| Compound | Space group | System | Method | Result |
|---|---|---|---|---|
| tetragonal Mg2Se4Si | I-42m | calculated at 600 K | r²SCAN+rVV10 | lattice thermal conductivity 2.0 W/(m K); isotopically pure lattice thermal conductivity 2.1 W/(m K); lattice thermal conductivity in 100 nm grains 1.6 W/(m K); lattice thermal diffusivity 1.3 mm²/s; isochoric heat capacity 1.52 MJ/(m³ K); heat capacity weighted anharmonic linewidth percent of frequency 3.0 |
| monoclinic LaTaO4 | P21/c | at 300 K | r²SCAN | lattice thermal conductivity 2.8 W/(m K); isotopically pure lattice thermal conductivity 2.8 W/(m K); lattice thermal conductivity in 100 nm grains 2.4 W/(m K); lattice thermal diffusivity 1.2 mm²/s; isochoric heat capacity 2.39 MJ/(m³ K); heat capacity weighted anharmonic linewidth percent of frequency 2.8 |
| HP-B3KO5 | C2/c | calculated at 600 K | r²SCAN | lattice thermal conductivity (a) 1.9 W/(m K); lattice thermal conductivity (b) 2.5 W/(m K); lattice thermal conductivity (c) 2.8 W/(m K) |
| monoclinic Mo2O16P4Sr | P2_1/c | calculated at 300 K | r²SCAN+U | lattice thermal conductivity (a) 1.5 W/(m K); lattice thermal conductivity (b) 1.5 W/(m K); lattice thermal conductivity (c) 1.6 W/(m K) |